{"formula": "O12 Ti6 W1", "sg": "R3̄, No. 148", "xc": "vdW-DF-cx", "remark": "another spin order may be lower", "magnetic moment per formula unit [μB]": 6.00}
{"formula": "Cs1 O2 Sc1", "sg": "P6₃/mmc, No. 194", "xc": "r2SCAN+rVV10", "magnetic moment per formula unit [μB]": 0.00}